DFT results

Crystal	Space group	Theory	Result
AlTh₂	I4/mcm	r²SCAN+rVV10	unit cell volume (Z = 4) 334.2 Å³
PtTl₂Br₂Cl₄	I4/mmm	GGA-PBEsol	cell volume V (18 atoms) 478.6 Å³; volume per atom 26.59 Å³